Computed values

[r2SCAN meta-GGA] La2Rh2Ir5 [R-3m]: energy above the convex hull = 0.0 meV per atom, atomization energy per atom = 6.58 eV/atom, Fermi-level density of states = 0.83 per eV per atom, γ_band = 17.64 mJ/(mol K²), density ρ = 14.73 g cm⁻³, ΔEf with SOC = -0.550 eV/atom
[r2SCAN meta-GGA] rhombohedral HfZr₃Al₈ [#160]: energy above the convex hull = 4 meV per atom, atomization energy per atom = 4.93 eV/atom, Fermi-level density of states = 0.20 per eV per atom, γ_band = 5.6 mJ/(mol K²), density ρ = 5.29 g cm⁻³, ΔEf with SOC = -0.579 eV/atom
[r2SCAN meta-GGA] tetragonal SrNbO₃ [#127]: energy above the convex hull = 0.0 meV per atom, atomization energy per atom = 6.45 eV/atom, Fermi-level density of states = 0.25 per eV per atom, γ_band = 3.00 mJ/(mol K²), density ρ = 5.80 g cm⁻³
[r2SCAN meta-GGA] La5ZnGa2 [I4/mcm]: energy above the convex hull = 41 meV per atom, atomization energy per atom = 3.77 eV/atom, Fermi-level density of states = 0.91 per eV per atom, γ_band = 17.20 mJ/(mol K²), density ρ = 6.23 g cm⁻³
[r2SCAN meta-GGA] orthorhombic BaCu₂In₅ [#71]: energy above the convex hull = 38 meV per atom, atomization energy per atom = 3.03 eV/atom, Fermi-level density of states = 0.32 per eV per atom, γ_band = 6.08 mJ/(mol K²), density ρ = 7.34 g cm⁻³
[r2SCAN meta-GGA] cubic Pb₂MgReO₆ [#225]: energy above the convex hull = 18 meV per atom, atomization energy per atom = 5.00 eV/atom, Fermi-level density of states = 0.32 per eV per atom, γ_band = 7.6 mJ/(mol K²), density ρ = 9.54 g cm⁻³, ΔEf with SOC = -1.728 eV/atom
[r2SCAN meta-GGA] tetragonal Sr₆MgIn [#139]: energy above the convex hull = 38 meV per atom, atomization energy per atom = 2.01 eV/atom, Fermi-level density of states = 0.72 per eV per atom, γ_band = 13.60 mJ/(mol K²), density ρ = 3.04 g cm⁻³
[r2SCAN meta-GGA] tetragonal YTi₂In₄ [#139]: energy above the convex hull = 11 meV per atom, atomization energy per atom = 3.69 eV/atom, Fermi-level density of states = 0.53 per eV per atom, γ_band = 8.82 mJ/(mol K²), density ρ = 6.96 g cm⁻³